Simulation summary

r2SCAN meta-GGA run on Ge1 Hf1 (space group #11) finished: bulk modulus = 136 GPa